Calculated properties

| Formula | Space group | System | Method | Remark | Result |
|---|---|---|---|---|---|
| AgCuLi4Sb2 | P2/m | - | r2SCAN+rVV10 | - | magnetization M 0.00 μ_B/atom |
| Li4NpS8U3 | R-3m | - | hybrid DFT (HSE06) | - | calculated E_g (one spin channel) 3.45 eV |
| TiV2Al2 | P4/mbm | - | DFT (r2SCAN) | - | average QTAIM charge of Ti 1.01 e; average QTAIM charge of V 0.12 e |
| Bi2CsInRb2 | Ibam | - | r2SCAN+rVV10 | - | principal EFG component V_zz at the Bi site -57.7 ×10²¹ V/m²; EFG asymmetry parameter η at the Bi site 0.24; absolute value of the nuclear quadrupole coupling constant of bismuth 589 MHz; highest NQR transition frequency for Bi 97.7 MHz |
| GaN2PdTi6 | Fm-3m | - | DFT (r2SCAN) | - | D(E_F) 0.77 per eV per atom |
| La2FeAl4Ge2 | I4/mmm | - | DFT (r2SCAN) | - | stiffness coefficient c11 163 GPa; stiffness coefficient c12 36.3 GPa; stiffness coefficient c13 35.2 GPa; stiffness coefficient c33 156 GPa; stiffness coefficient c44 46.6 GPa; stiffness coefficient c66 67.3 GPa |
| F8PaTl3 | Pm-3m | - | DFT (r2SCAN) | - | number of electrons in occupied 5f states per Pa atom 1.3; mean energy of the filled protactinium 5f states measured from the valence band edge -2.71 eV; number of electrons in occupied 2p states per F atom 5.5; mean energy of the filled fluorine 2p states measured from the valence band edge -2.67 eV |
| CNNb2Zr2 | P4mm | - | HSE12+SOC | - | C33 326.2 GPa; C44 82.43 GPa; VRH Poisson's ratio 0.286 |
| Au2MgMn3Te12 | P2/m | - | DFT (r2SCAN) | - | bulk modulus K 31 GPa |
| Mo3Se4 | R-3 | - | DFT (r2SCAN) | - | plasma energy 0.98 eV; rms Fermi velocity ⟨v_F²⟩^(1/2) 1.44 ×10⁵ m/s; ρ_0λ product 83.5 ×10⁻¹⁶ Ω m²; minimum plasma energy ħω_p 0.70 eV; maximum plasma frequency 1.09 eV; ρ_0λ along the best axis 70.5 ×10⁻¹⁶ Ω m² |
| Rb3Sc2USe6 | C2/m | - | r2SCAN+rVV10 | - | formation energy from the elements -1.77 eV/atom |
| CuSSb | Pnma | - | DFT (r2SCAN) | - | solar absorptivity of the opaque material 61 %; VLT (10 nm film) 32 %; hyperbolic bandwidth 0.00 eV; ⟨ε_2^inter⟩ (800–2500 nm) 6.5 |
| O5SSn2 | P-421c | substitutional N on the O site, atomic position 8e: 0.17, 0.19, 0.65 | r2SCAN with HSE06 band edges | further charges may be stable | ZPL of the conduction-band-to-defect transition (initial charge state 0) 3.51 eV; reorganisation energy λ for electron capture by a centre of charge 0 1.41 eV; average phonon energy ⟨ħω⟩ for electron trapping at a defect of charge 0 54 meV; classical CC-diagram barrier to nonradiative electron trapping by a defect of charge 0 0.79 eV; peak emission energy E_em for electron capture at charge 0 (if radiative) 2.11 eV; spectral width of the emission at T = 300 K (e⁻ capture, initial q = 0) 0.73 eV |
| Fe2HfSi2 | Pbcm | - | DFT (r2SCAN) | - | number of electrons in occupied 5d states per Hf atom 3.3; band center ε_5d − E_F of occupied Hf states -3.41 eV; number of electrons in occupied 3d states per Fe atom 7.0; band center ε_3d − E_F of occupied Fe states -2.64 eV; number of electrons in occupied 3p states per Si atom 3.0; band center ε_3p − E_F of occupied Si states -4.55 eV |
| K2PdS2(010) slab | Immm | S termination above K2Pd | DFT (r2SCAN) | - | S surface-atom displacement along the outward normal, referenced to the slab center -0.17 Å |
| BaGaPd2Sb | P4/nmm | - | DFT (r2SCAN) | - | reflectivity (450 nm) 38 %; reflectivity (550 nm) 50 %; reflectivity (633 nm) 63 %; reflectivity (650 nm) 64 % |